First-principles data

the titanium chromium germanide TiCr<sub>6</sub>Ge<sub>6</sub> [P6/mmm, #191] was studied in DFT-PBEsol, where its electronic density of states near the Fermi level (within about 0.4 eV) equals 0.909 states/eV per atom. the cobalt vanadium selenide Co<sub>3</sub>VSe<sub>4</sub> [R3m, #160] was studied in DFT-r2SCAN, where its 11 component of the elastic stiffness tensor in Voigt notation equals 70.0 GPa, its 12 component of the elastic stiffness tensor in Voigt notation equals 26.9 GPa, its 13 component of the elastic stiffness tensor in Voigt notation equals 21.7 GPa, its 33 component of the elastic stiffness tensor in Voigt notation equals 61.5 GPa, its 44 component of the elastic stiffness tensor in Voigt notation equals 24.3 GPa and its 14 component of the elastic stiffness tensor in Voigt notation equals 2.2 GPa. the Ti-Co-Pt compound Ti<sub>6</sub>Co<sub>5</sub>Pt [Immm, #71] was studied in DFT-r2SCAN, where its plasma frequency equals 3.32 eV, its rms band velocity at the Fermi level equals 2.92 ×10⁵ m/s, its ρλ equals 14.1 ×10⁻¹⁶ Ω m², its minimum plasma frequency equals 3.16 eV, its largest intraband plasma frequency equals 3.52 eV and its product of resistivity and electron mean free path along the most favourable axis equals 12.7 ×10⁻¹⁶ Ω m². yavapaiite-type BaGeP<sub>2</sub>O<sub>8</sub> was studied in DFT-r2SCAN, where its heat of formation equals -2.56 eV/atom. Within DFT-PBEsol, the Y-Zn-Ga compound YZnGa [Imm2, #44] is found to have an electronic density of states near the Fermi level (within about 0.2 eV) of 0.632 states/eV per atom and a ΔE relative to P63/mmc of 5.86 meV atom⁻¹. Within r²SCAN+rVV10, the (110) face of copper mercury aluminum telluride CuHg<sub>2</sub>AlTe<sub>4</sub> [Pmn2<sub>1</sub>, #31] (CuTe-terminated, with HgTe beneath) is found to have an E<sub>surf</sub> of 0.27 J/m^2. Within DFT-r2SCAN, the hafnium copper phosphide Hf<sub>2</sub>CuP [P2<sub>1</sub>/m, #11] is found to have a worst-axis ρ<sub>0λ</sub> of 36.2 ×10⁻¹⁶ Ω m². TiCo3B [Pm-3m] was studied in MACE-MPA-0 (machine-learned potential), where its lowest optical phonon frequency at Γ (imaginary shown as negative) equals 134.5 cm⁻¹. the Ta-Ir-Bi compound Ta<sub>3</sub>Ir<sub>3</sub>Bi<sub>2</sub> [Cm, #8] was studied in r²SCAN+rVV10, where its ρ equals 15.45 g/cm3, its E<sub>hull</sub> (compound itself excluded from the hull) equals 45 meV atom⁻¹, its cohesive energy (E<sub>coh</sub>) equals 7.05 eV/atom and its density of states at the Fermi level equals 0.56 per eV per atom. The F<sub>Se</sub> defect in BiSe<sub>2</sub> (bismuth diselenide) [C2/m, #12] (4i site at (0.31, 0, 0.38)) was studied in r²SCAN+rVV10 with HSE06 band edges, where its charge-state transition level (0/+) referenced to the VBM equals 0.79 eV and its charge-state transition level (0/+) under the CBM equals 0.00 eV. Within DFT-r2SCAN, MgCoSb [R-3m] is found to have an average Bader charge of Mg of 1.60 e, an average Bader charge of Co of -0.53 e and an average Bader charge of Sb of -1.07 e. Within DFT-PBEsol, Cd2Br5Cl [C2] is found to have an average nearest-neighbor distance around Br (CN = 2) of 2.578 angstrom and an average nearest-neighbor distance around Cl (CN = 2) of 2.481 angstrom.